Calculated properties

Al₀.₃₇₅In₀.₆₂₅P–Al₀.₇₅In₀.₂₅P heterointerface, strained to GaAs (001) by HSE06 + spin-orbit coupling → CBO (Al0.75In0.25P relative to Al0.375In0.625P) -0.319 eV, VBO (Al0.375In0.625P relative to Al0.75In0.25P) 0.183 eV, calculated band gap Eg of Al0.375In0.625P 2.185 eV, calculated band gap Eg of Al0.75In0.25P 2.049 eV
NaTl₂Cr₃F₁₂ (C2/m, No. 12) by r2SCAN+U → principal EFG component Vzz at the Na site -1.26 ×10²¹ V/m², Na quadrupolar asymmetry parameter ηQ 0.29, magnitude of CQ(Na) 3.17 MHz, highest-frequency Na NQR line 1.61 MHz, principal EFG component Vzz at the Tl site -10.2 ×10²¹ V/m², Tl quadrupolar asymmetry parameter ηQ 0.13
ordered Mg₀.₅Zn₀.₅O (P4/nmm, No. 129) by HSE06+BSE → n at 589 nm including e–h interaction 2.003
SrCaIn4Sb2As2 (P21/m), (100) surface by r2SCAN+rVV10 → surface energy per unit area 0.68 J m-2
Ce₃TiSb₅ (P6₃/mcm, No. 193) by r2SCAN+rVV10 → shear modulus μ 39.2 GPa, Young modulus 97.9 GPa, Poisson coefficient 0.25, density 7.47 g/cm3, B 64.9 GPa, universal elastic anisotropy (AU) 0.04
PAt₃O₄ (P2/c, No. 13) by r2SCAN+rVV10 → magnetic moment 0.00 μB per atom
AlSb₀.₂₅As₀.₇₅–Al₀.₅Ga₀.₅As₀.₉₃₇₅Sb₀.₀₆₂₅ heterointerface, strained to GaAs (001) by HSE06 + spin-orbit coupling → CBO (Al0.5Ga0.5As0.9375Sb0.0625 relative to AlSb0.25As0.75) 0.324 eV, VBO (AlSb0.25As0.75 relative to Al0.5Ga0.5As0.9375Sb0.0625) 0.063 eV, calculated band gap Eg of AlSb0.25As0.75 1.406 eV, calculated band gap Eg of Al₀.₅Ga₀.₅As₀.₉₃₇₅Sb₀.₀₆₂₅ 1.793 eV
Rb₂NiF₅ (P4/mmm, No. 123) by r2SCAN → max. atomic spin moment ms 0.912 μ_B